Computed values

Within r2SCAN+SOC, holes in CuGaS2 (space group Pmn21) (remark: The undoped crystal's own electrons and holes change the coefficient by 10 μV/K or more up to 10¹⁹ per cm³ at 300 K, up to 10²⁰ at 600 K and up to 10²⁰ at 900 K, and the second set's often at heavier doping and lower temperature too. Those values, of which some even have their sign reversed, hang on the gap, and on giving electrons and holes the same relaxation time. r2SCAN can close a real gap. HSE06 gives these bands a gap of 0.73 eV) is found to have a Seebeck coefficient α for a doping density of 1e+18/cm³ at 900 K of -31 μV/K, a Seebeck coefficient α for a doping density of 1e+19/cm³ at 900 K of -9 μV/K, a Seebeck coefficient α for a doping density of 1e+20/cm³ at 900 K of 134 μV/K and a Seebeck coefficient α for a doping density of 1e+21/cm³ at 900 K of 64 μV/K. Ba₃Er₂Cu₂PtO₁₀ (space group C2/m, no. 12) was studied in r2SCAN, where its √⟨u_a²⟩ of Ba at 298 K equals 0.074 angstrom, its r.m.s. amplitude of vibration of barium parallel to the b axis at 298 K equals 0.079 angstrom, its root mean square atomic displacement (Ba, ∥ c, 298 K) equals 0.098 angstrom, its √⟨u_a²⟩ of Er at 298 K equals 0.065 angstrom, its r.m.s. amplitude of vibration of erbium parallel to the b axis at 298 K equals 0.064 angstrom and its root mean square atomic displacement (Er, ∥ c, 298 K) equals 0.064 angstrom. stannite Cu₂HgGeS₄ (space group I4̄2m, no. 121) was studied in r2SCAN, where its Cu-site V_zz equals -0.60 ×10²¹ V/m², its quadrupole asymmetry parameter for copper equals 0.00, its abs(C_Q) for Cu equals 3.19 MHz, its highest nuclear quadrupole resonance frequency of copper equals 1.59 MHz, its Ge-site V_zz equals -1.08 ×10²¹ V/m² and its quadrupole asymmetry parameter for germanium equals 0.00. Within r2SCAN+rVV10, CaThBr6 (space group C2/m) is found to have a [101̄] hole mass of 1.7 mₑ, a [101] hole mass of 4.0 mₑ and a hole effective mass along [010] of 6.1 mₑ. the junction between AlAsSb (Sb content 68.75%) and InGaAs (In content 56.25%), coherently strained to (001)-oriented InP was studied in HSE06+SOC, where its conduction band discontinuity ΔE_c (positive if higher in the second layer) equals -0.899 eV, its valence band discontinuity ΔE_v (positive if higher in the first layer) equals 0.176 eV, its theoretical band gap of the first layer equals 1.324 eV and its theoretical band gap of the second layer equals 0.601 eV. Within r2SCAN, LaPdAlSi2 (space group I-4m2) is found to have a 5d-projected local density of states at the Fermi level per eV per lanthanum atom of 0.30, a 4f-projected local density of states at the Fermi level per eV per lanthanum atom of 0.13, a 4d-projected local density of states at the Fermi level per eV per palladium atom of 0.14, a 3p-projected local density of states at the Fermi level per eV per aluminum atom of 0.076 and a 3p-projected local density of states at the Fermi level per eV per silicon atom of 0.19. stannite Ag₂CdGeSe₄ was studied in HSE06, where its magnetic moment equals 0.00 μ_B/atom. Si(001)/TiN(001) heterointerface with Sb atoms occupying Si sites (at a coverage of 0.67 × 10¹⁴ atoms cm⁻²) was studied in r2SCAN (remark: a nearly equal site gives another shift; the reference site may not be converged; an idealized interface; this method failed its lab check), where its interfacial segregation energy (Si bulk reference) equals -1.07 eV.